Computed values

Formula & Symmetry & Case & Theory & Remark & Result \\
\hline
Ni14CuSi & Amm2 & - & DFT (r2SCAN) & - & Fermi-level DOS projected onto Ni 3d orbitals (per eV per Ni atom) 1.06; Fermi-level DOS projected onto Cu 3d orbitals (per eV per Cu atom) 0.17; Fermi-level DOS projected onto Si 3p orbitals (per eV per Si atom) 0.22 \\
Na$_{6}$WP$_{4}$ & P6$_{3}$mc & holes in the valence band & HSE06 + SOC & - & thermopower at 600 K for a doping level of 1e+18 cm⁻³ 766 uV/K; thermopower at 600 K for a doping level of 1e+19 cm⁻³ 568 uV/K; thermopower at 600 K for a doping level of 1e+20 cm⁻³ 370 uV/K; thermopower at 600 K for a doping level of 1e+21 cm⁻³ 175 uV/K \\
SrEuGe$_{2}$N$_{4}$ & I$\bar{4}$ & - & r2SCAN shifted to the HSE06 gap & - & calculated offset of the absorption onset above the band gap 0.49 eV; direct optical absorption onset E$_{onset}$ at 10 μm⁻¹ 3.16 eV; direct optical absorption coefficient α at λ = 589 nm 0.00 per μm; η$_{max}$ of an ideal 0.5 μm thick solar cell (direct transitions only) 4.9 % \\
Sc$_{2}$TiMnSi$_{2}$ & P$\bar{4}$m2 & - & DFT (r2SCAN) & - & cell volume per atom 17.4 Å³/atom \\
LaIn$_{2}$Bi$_{3}$ & Cmmm & - & r2SCAN+rVV10 & - & real permittivity ε′ at 633 nm -13; imaginary part of the dielectric function at 633 nm 26 \\
Sc$_{4}$C$_{3}$(110)/InGaAs$_{2}$(100) [zincblende (110)] & - & - & r2SCAN+rVV10 & - & shortest interfacial contact distance 1.97 Å \\
SrPdPt$_{2}$O$_{6}$ & Cmmm & holes in the valence band & r2SCAN + SOC & The undoped crystal's own electrons and holes change the coefficient by 10 μV/K or more up to 10¹⁸ per cm³ at 300 K, up to 10²⁰ at 600 K and up to 10²⁰ at 900 K, and the second set's often at heavier doping and lower temperature too. Those values hang on the gap, and on giving electrons and holes the same relaxation time. r2SCAN usually makes a gap too narrow. HSE06 gives these bands a gap of 1.67 eV & maximum PF/τ at 300 K 22 ×10¹⁰ W/(m K² s); maximum PF/τ at 600 K 41 ×10¹⁰ W/(m K² s); maximum PF/τ at 900 K 49 ×10¹⁰ W/(m K² s) \\
KBi$_{3}$O$_{4}$I$_{2}$ & Amm2 & - & DFT (r2SCAN) & - & valence-band separation E$_{v1}$ − E$_{v2}$ 0.06 eV \\
Li$_{4}$WO$_{5}$ & P$\bar{1}$ & substitutional C on the O site, 2i site at (0.37, 0.18, 0.96) & r2SCAN with HSE06 band edges & further charges may be stable & free-to-bound emission linewidth at 300 K (hole capture in charge state -2) 0.71 eV \\
ordered Hg$_{0.5}$Zn$_{0.5}$S & P$\bar{4}$m2 & substitutional La on the Hg site & DD-RSH-CAM & - & trap level E$_{t}$ − E$_{v}$ (1+/0) 1.91 eV; trap depth E$_{c}$ − E$_{t}$ (1+/0) 0.00 eV \\
Pt$_{8}$Ga$_{2}$Sb & C2/m & - & DFT (r2SCAN) & - & worst-axis ρ$_{0λ}$ 16.3 ×10⁻¹⁶ Ω m² \\
SrCa2Ga2 & I4/mmm & (100) surface, 9.7 Å film & DFT (PBEsol) & - & work function 2.70 eV \\
ThMn12-type titanium dodecaberyllide & - & - & optB86b-vdW & - & elastic constant C$_{33}$ 301 GPa; elastic constant C$_{44}$ 126 GPa; elastic constant C$_{66}$ 116 GPa \\
Co$_{3}$Ni$_{2}$Pd$_{2}$Cu$_{5}$ & P4/nmm & - & DFT (r2SCAN) & - & calculated density 9.73 g/cm^3; cohesion energy 4.30 eV/atom; density of states at the Fermi level 0.537 per eV per atom \\
Sc$_{2}$MnAl & P4/mmm & - & r2SCAN + SOC & - & spin-only saturation magnetization μ₀M_s 0.45 T \\
vanadyl molybdate & P4/n & - & PBEsol+DMFT & - & largest local d moment surviving at long times in the paramagnet 0.943 μ_B; maximum short-time (τ = 0) d-shell moment 1.611 μ_B \\
Ca$_{4}$HfAs$_{4}$ & P$\bar{4}$3n & - & DFT (r2SCAN) & - & calculated density 4.30 g/cm^3; formation energy with respect to competing phases 72 meV per atom; cohesion energy 4.20 eV/atom \\
MnRu$_{5}$Si$_{4}$ & P4/mmm & - & DFT (PBEsol) & not the ground state & magnetic moment per atom 0.35 μB/atom \\
SrCa3Mg3 & Cmmm & - & DFT (r2SCAN) & - & ε$_{2}$ at 3 eV excluding the intraband (Drude) term 5.1; ε$_{2}$ at 5 eV excluding the intraband (Drude) term 2.1 \\
Y6SnGe2S3 & C2/m & - & DFT (r2SCAN) & - & DOS at E$_{F}$ with SOC 0.23 per eV per atom \\
ZrNbFe$_{2}$ & Fm$\bar{3}$m & - & DFT (r2SCAN) & - & σ$_{abs}$/V for a small spherical nanoparticle in water at λ = 400–700 nm 11 μm²/μm³; σ$_{abs}$/V for a small spherical nanoparticle in water at λ = 700–1350 nm 4.2 μm²/μm³ \\
CuHg$_{2}$AlS$_{4}$ & I$\bar{4}$ & (001)-oriented surface & DFT (r2SCAN) & may be polar & surface energy per unit area 0.48 J m⁻² \\
InRhO$_{3}$ & Pnma & holes in the valence band & r2SCAN + SOC & The undoped crystal's own electrons and holes change the coefficient by 10 μV/K or more up to 10¹⁹ per cm³ at 900 K, and the second set's often at heavier doping and lower temperature too. Those values, of which some even have their sign reversed, hang on the gap, and on giving electrons and holes the same relaxation time. r2SCAN usually makes a gap too narrow. HSE06 gives these bands a gap of 2.17 eV & thermopower at 300 K for a doping level of 1e+18 cm⁻³ 668 uV/K; thermopower at 300 K for a doping level of 1e+19 cm⁻³ 471 uV/K; thermopower at 300 K for a doping level of 1e+20 cm⁻³ 288 uV/K; thermopower at 300 K for a doping level of 1e+21 cm⁻³ 143 uV/K \\
Ni(SO$_{4}$)$_{2}$ & R3 & - & r2SCAN+U & - & conduction-band effective mass 10.00 m0 \\